First-principles data

When Ga4Ni6La (P-6m2) is calculated with r2SCAN, the intraband plasma frequency is 3.40 eV, the RMS Fermi velocity is 3.14 ×10⁵ m/s, the figure of merit ρ_0λ is 14.8 ×10⁻¹⁶ Ω m², the lowest Drude plasma frequency is 3.23 eV, the maximum plasma energy ħω_p is 3.72 eV and the ρλ product along the best axis is 11.8 ×10⁻¹⁶ Ω m².
When KNb3O8 (Cmcm) (at 300 K) is calculated with r2SCAN, the a-axis lattice thermal conductivity of a single 100 nm grain is 4.7 W/(m·K), the lattice thermal conductivity κ_L of an individual 100 nm crystallite along the b axis is 0.73 W/(m·K) and the κ_L along c in a single 100 nm grain is 1.8 W/(m·K).
We ran r2SCAN on triniobium tin (Pm-3n) (on the lattice of Mo3Sn) and found that its density of electronic states g(E) within roughly 0.2 eV on either side of the Fermi level is 1.256 states/eV per atom.
When C7H5CuN4S (P2_1/c) is calculated with r2SCAN+rVV10, the ratio of bulk modulus to shear modulus is 2.60, the longitudinal sound velocity is 3.54 km/s, the transverse acoustic velocity is 1.79 km/s, the average elastic wave velocity v_m is 2.00 km/s, the Debye temperature is 269 K and the κ_min is 0.80 W/(m·K).
We ran TPSSh on ordered Ga0.5Al0.5As0.5Sb0.5 (P3m1) and found that its computed E_g is 0.9 eV.
When a neutral Zn vacancy in Mg2CdZnS4 (I-42m) (Zn-rich) is calculated with r2SCAN, the ΔM_tot is 0.0 μ_B.
We ran r2SCAN on InMn2AgS4 (I-42m) and found that its first-order pressure coefficient of the electronic gap is 28.0 meV/GPa, its computed volume deformation potential of the band gap a_V is -1.68 eV, its computed volume deformation potential of the minimum direct band gap is -1.68 eV, its normalized volume derivative of the magnetic moment, (V/M)(dM/dV) is 0.22 and its bulk modulus B is 60.0 GPa.
We ran r2SCAN on VTiGeC (P6_3mc) and found that its electric field gradient (EFG) V_zz at carbon nuclei is 0.03 ×10²¹ V/m².
We ran r2SCAN+rVV10 on BP(100) on top of SrS2(001) and found that its ideal work of separation (W_sep) is 3.47 J/m2, its minimum interfacial distance is 1.90 Å and its dipole-induced potential shift at the interface is 0.25 eV.
When a (101) film of AgPt4 (about 10 Å thick ({531} on the underlying cubic axes), with Rh for the outermost Pt) is calculated with PBEsol, the computed E_g is 0.0 eV.
We ran r2SCAN+U on Co2BiBP2O10 (P2_1/m) (at 600 K) and found that its a-axis lattice thermal conductivity of a single 100 nm grain is 1.6 W/(m·K), its lattice thermal conductivity κ_L of an individual 100 nm crystallite along the b axis is 1.8 W/(m·K) and its κ_L along c in a single 100 nm grain is 1.7 W/(m·K).
We ran r2SCAN with HSE06 band edges on Mg on Si's site in clinoenstatite (MgSiO3) (P21/c) (site 4e at 0.05 0.16 0.82, in the growth that favours it most) and found that its formation energy at the VBM for charge state +2 is 2.77 eV, its formation energy at the VBM for charge state +1 is 3.11 eV, its formation energy at the VBM for charge state -1 is 5.82 eV and its formation energy at the VBM for charge state -2 is 8.76 eV.
When TaHfO4 (P4/nmm) is calculated with HLE17, the density of electronic states g(E) within roughly 0.4 eV on either side of the Fermi level is 0.728 states/eV per atom.
When C8H7N3O4 (P-1) is calculated with r2SCAN+rVV10, the effective mass of electrons at an angle of 11° to the normal of the (100) plane is 3.2 m_0, the electron effective mass m_e* at 25° to [110] is 6.0 m_0 and the electron effective mass m_e* at 16° to [01−1] is 21 m_0.
We ran mTASK on ZnCaGeSe4 (I-4) and found that its electron effective mass m* is 3.48 m_0.
When BiAg3F7 (Cm) is calculated with r2SCAN, the computed energy gap of the non-polar reference is 0.50 eV.